Computed values

Q: What does r²SCAN with HSE06 band edges give for Pt3Ca/amorphous SiO2 (remark: a learned potential made the glass; doubtful)?
A: The p-type Schottky barrier height is 5.766 eV.

Q: What does r2SCAN give for Cu2TmSi2 (I4/mmm, no. 139)?
A: The volume per atom is 15.2 Å³ per atom.

Task: estimate the r2SCAN result for UAsTe (I4/mmm, no. 139).
Answer: ⟨V_Bader⟩(U) 21.2 Å^3, ⟨V_Bader⟩(As) 23.4 Å^3 and ⟨V_Bader⟩(Te) 33.5 Å^3

Task: estimate the r²SCAN+U+rVV10 result for C4H6Mn2O6 (P2_1/c, no. 14).
Answer: √⟨u_a²⟩ of C at 298 K 0.097 Å, rms displacement of C along the b axis at 298 K 0.128 Å, rms vibrational amplitude of carbon in the c direction at 298 K 0.150 Å, √⟨u_a²⟩ of O at 298 K 0.115 Å, rms displacement of O along the b axis at 298 K 0.114 Å and rms vibrational amplitude of oxygen in the c direction at 298 K 0.131 Å

Task: estimate the r2SCAN result for ErCu4Ag (F-43m).
Answer: ε_1 at 633 nm -1.5 and imaginary part of the dielectric constant at a wavelength of 633 nm 22

Q: What does r2SCAN give for Ni3Ge2 (101) (Pmma, no. 51) (half a layer of Ge termination above Ge and Ni)?
A: The WF is 4.70 eV.

Task: estimate the r2SCAN result for Pd3NaO4 (Pm-3n, no. 223).
Answer: volume per atom 11.4 Å³ per atom

Task: estimate the r2SCAN result for GaPtSm (Pnma, no. 62).
Answer: unscreened free-carrier plasma energy ħω_p 3.81 eV, minimum unscreened ħω_p over polarizations 3.12 eV, energy of the lowest-lying plasmon 14.30 eV, plasmonic quality factor −ε_1/ε_2 at 633 nm 0.30, solar absorptivity of the opaque material 40 % and luminous transmittance of a 10 nm thick film 35 %

Q: What does r2SCAN give for V2InCs3O8 (P-3m1, no. 164)?
A: The magnetic moment is 0.00 μB/atom.

Q: What does r²SCAN+rVV10 give for amorphous Ge12Te88 (remark: a learned potential made the glass; its conductivities tend to be high)?
A: The minimum thermal conductivity at room temperature (Cahill-Pohl model) is 0.23 W m-1 K-1, the Cahill-Pohl minimum thermal conductivity at high temperature is 0.23 W m-1 K-1, the longitudinal acoustic (LA) sound velocity v_LA is 2.15 km/s and the shear wave speed is 1.15 km/s.

Task: estimate the r²SCAN with HSE06 band edges result for the interface between Zr5Si3 and Si(111), with Ca segregation (remark: this method failed its lab check).
Answer: n-type Schottky barrier height 0.39 eV and p-type Schottky barrier height 0.73 eV

As measured, Ta2O5 (phase not stated) has an electronic permittivity of 4.8 and a refractive index of 2.28 (at 400 nm).
Task: estimate the HSE06 result for B-Ta2O5 (C2/c).
Answer: ion-clamped dielectric constant 4.75, real part of the refractive index 2.18, optical anisotropy Δn 0.166, reflectance in the transparent region below the gap 0.138 and electronic polarizability 11.1 Å³ per formula unit

Q: What does r2SCAN give for AgPbO2 (R-3m)?
A: The volume per atom is 17.8 Å³ per atom.

Q: What does r2SCAN give for the 193Ir Mössbauer resonance in IrK2Cs2O6 (C2/m, no. 12)?
A: The Ir isomer shift relative to Ir metal is 2.29 mm/s.

Q: What does r2SCAN give for Rh7ScCa2P3 (I-4m2, no. 119)?
A: The volume per atom is 16.1 Å³ per atom.

Task: estimate the r2SCAN result for Sc3SiSe2 (C2/c).
Answer: volume per atom 20.5 Å³ per atom